DFT results

TlCeBr4 (C2/c) was studied in r2SCAN+U, where its Tl 6s PDOS per atom integrated over occupied states equals 2.0, its occupied Tl 6s band centre relative to the VBM equals -3.84 eV, its Tl 6p PDOS per atom integrated over occupied states equals 0.7, its Ce 5d PDOS per atom integrated over occupied states equals 1.6, its Ce 4f PDOS per atom integrated over occupied states equals 1.2 and its occupied Ce 4f band centre relative to the VBM equals -0.13 eV. Within r²SCAN, scandium chromium manganese carbide (ScCrMnC2) (C2/m, No. 12) is found to have a C 2p PDOS per atom integrated over occupied states of 3.4 and a centre of gravity of the occupied C 2p states with respect to the Fermi energy of -4.20 eV. Within r2SCAN+rVV10, C12H10Br2CdN4S2 (C2/c, No. 15) is found to have a H 1s PDOS per atom integrated over occupied states of 0.6, an occupied H 1s band centre relative to the VBM of -6.99 eV, a S 3p PDOS per atom integrated over occupied states of 4.4, an occupied S 3p band centre relative to the VBM of -2.15 eV, a Br 4p PDOS per atom integrated over occupied states of 5.7 and an occupied Br 4p band centre relative to the VBM of -1.63 eV. Within r²SCAN, La2GaAl (Amm2) is found to have a La 5d PDOS per atom integrated over occupied states of 2.1, a centre of gravity of the occupied La 5d states with respect to the Fermi energy of -1.26 eV, a La 4f PDOS per atom integrated over occupied states of 0.1, a centre of gravity of the occupied La 4f states with respect to the Fermi energy of -0.87 eV, a Ga 4s PDOS per atom integrated over occupied states of 1.1 and a centre of gravity of the occupied Ga 4s states with respect to the Fermi energy of -5.93 eV. Tl3Pb2CeTe6 (C2/m) was studied in r2SCAN+rVV10, where its Tl 6s PDOS per atom integrated over occupied states equals 1.8, its centre of gravity of the occupied Tl 6s states with respect to the Fermi energy equals -4.59 eV, its Tl 6p PDOS per atom integrated over occupied states equals 1.2, its Pb 6s PDOS per atom integrated over occupied states equals 1.9, its centre of gravity of the occupied Pb 6s states with respect to the Fermi energy equals -7.27 eV and its Pb 6p PDOS per atom integrated over occupied states equals 1.8. Within r²SCAN, MgRuGa2 intermetallic (Cmcm, No. 63) is found to have a Ru 4d PDOS per atom integrated over occupied states of 7.7, a centre of gravity of the occupied Ru 4d states with respect to the Fermi energy of -1.97 eV, a Ga 4s PDOS per atom integrated over occupied states of 1.2, a centre of gravity of the occupied Ga 4s states with respect to the Fermi energy of -6.23 eV, a Ga 4p PDOS per atom integrated over occupied states of 2.3 and a centre of gravity of the occupied Ga 4p states with respect to the Fermi energy of -3.28 eV. Within r²SCAN, UIr2Si2 (P4/nmm) is found to have a Si 3p PDOS per atom integrated over occupied states of 2.7 and a centre of gravity of the occupied Si 3p states with respect to the Fermi energy of -4.27 eV. MoCo2Ru (P4/mmm) was studied in r²SCAN, where its Mo 4d PDOS per atom integrated over occupied states equals 5.3, its centre of gravity of the occupied Mo 4d states with respect to the Fermi energy equals -3.51 eV, its Co 3d PDOS per atom integrated over occupied states equals 7.7, its centre of gravity of the occupied Co 3d states with respect to the Fermi energy equals -2.65 eV, its Ru 4d PDOS per atom integrated over occupied states equals 7.3 and its centre of gravity of the occupied Ru 4d states with respect to the Fermi energy equals -3.39 eV. francium palladium telluride (Fr2Pd3Te4) (Fmmm, No. 69) was studied in r2SCAN+rVV10, where its Pd 4d PDOS per atom integrated over occupied states equals 9.3, its occupied Pd 4d band centre relative to the VBM equals -2.66 eV, its Te 5s PDOS per atom integrated over occupied states equals 1.8, its occupied Te 5s band centre relative to the VBM equals -11.24 eV, its Te 5p PDOS per atom integrated over occupied states equals 4.5 and its occupied Te 5p band centre relative to the VBM equals -2.61 eV. Within r2SCAN+rVV10, BaSrAu (C2/m) is found to have a Ba 5p PDOS per atom integrated over occupied states of 6.0, a centre of gravity of the occupied Ba 5p states with respect to the Fermi energy of -14.48 eV, an Au 5d PDOS per atom integrated over occupied states of 9.9 and a centre of gravity of the occupied Au 5d states with respect to the Fermi energy of -4.94 eV. Within r²SCAN, titanium iron telluride (Ti6FeTe2) (P-62m, No. 189) is found to have a Te 5p PDOS per atom integrated over occupied states of 4.4 and a centre of gravity of the occupied Te 5p states with respect to the Fermi energy of -5.31 eV. ordered Hf0.5Zr1.5Cu (P4mm, No. 99) was studied in r²SCAN, where its Hf 5d PDOS per atom integrated over occupied states equals 3.1, its centre of gravity of the occupied Hf 5d states with respect to the Fermi energy equals -1.89 eV, its Zr 4d PDOS per atom integrated over occupied states equals 3.2, its centre of gravity of the occupied Zr 4d states with respect to the Fermi energy equals -1.70 eV, its Cu 3d PDOS per atom integrated over occupied states equals 9.7 and its centre of gravity of the occupied Cu 3d states with respect to the Fermi energy equals -3.51 eV. Ni2AgTeO6 (P1, No. 1) was studied in r2SCAN+U, where its Te 5p PDOS per atom integrated over occupied states equals 1.3, its occupied Te 5p band centre relative to the VBM equals -6.23 eV, its O 2p PDOS per atom integrated over occupied states equals 5.1 and its occupied O 2p band centre relative to the VBM equals -3.57 eV. Within r2SCAN+rVV10, MnO2F4 (P-1, No. 2) is found to have a Mn 3d PDOS per atom integrated over occupied states of 4.7, a centre of gravity of the occupied Mn 3d states with respect to the Fermi energy of -4.29 eV, an O 2p PDOS per atom integrated over occupied states of 3.6, a centre of gravity of the occupied O 2p states with respect to the Fermi energy of -5.78 eV, a F 2p PDOS per atom integrated over occupied states of 5.5 and a centre of gravity of the occupied F 2p states with respect to the Fermi energy of -4.17 eV. ordered Zr0.2Ti0.8Pd (P4/mmm, No. 123) was studied in r²SCAN, where its Zr 4d PDOS per atom integrated over occupied states equals 3.1, its centre of gravity of the occupied Zr 4d states with respect to the Fermi energy equals -1.98 eV, its Ti 3d PDOS per atom integrated over occupied states equals 2.8, its centre of gravity of the occupied Ti 3d states with respect to the Fermi energy equals -1.84 eV, its Pd 4d PDOS per atom integrated over occupied states equals 9.2 and its centre of gravity of the occupied Pd 4d states with respect to the Fermi energy equals -3.82 eV. Within r²SCAN, strontium titanium iridium oxide (Sr2TiIrO6) (C2/m, No. 12) is found to have a Ti 3d PDOS per atom integrated over occupied states of 2.1, a centre of gravity of the occupied Ti 3d states with respect to the Fermi energy of -4.78 eV, an Ir 5d PDOS per atom integrated over occupied states of 6.6, a centre of gravity of the occupied Ir 5d states with respect to the Fermi energy of -3.96 eV, an O 2p PDOS per atom integrated over occupied states of 5.1 and a centre of gravity of the occupied O 2p states with respect to the Fermi energy of -4.14 eV.